With r²SCANh, we obtain for Ti$_{7}$SnNb$_{8}$Sb$_{8}$O$_{48}$ (#1) a magnetic moment per formula unit of 0.00 μB.

Calculations on Cr$_{2}$TcO$_{6}$ (#162) with r²SCANh (remark: the magnetic order is undecided) yield a magnetic moment per formula unit of 1.00 μB.

With PBE, we obtain for Cu$_{2}$Nb$_{3}$S$_{6}$ (#8) a magnetic moment per formula unit of 0.00 μB.

With r²SCAN+rVV10, we obtain for Tl$_{3}$(BH$_{4}$)Br$_{2}$ (#21) a magnetic moment per formula unit of 0.00 μB.

With r2SCAN, we obtain for TiRu3B2 (Cmc21) a magnetic moment per formula unit of 0.00 μB.

With r2SCAN, we obtain for BaZrNbSe5 (P-1) (remark: the magnetic order is undecided) a magnetic moment per formula unit of 0.12 μB.

With r2SCAN, we obtain for NaTaSe$_{3}$ (#36) a magnetic moment per formula unit of 0.00 μB.

With r²SCAN+rVV10, we obtain for Ni$_{4}$Co$_{3}$V$_{9}$C$_{36}$Cl$_{32}$ (#1) (remark: the magnetic order is undecided) a magnetic moment per formula unit of 13.90 μB.